| formula | space group | functional | remark | smallest HSE06-calculated vertical energy difference between the electron band and the next band near the CB edge [eV] |
|---|---|---|---|---|
| rhombohedral ZnBPO | R3m, No. 160 | hybrid DFT (HSE06) | or more | 3 |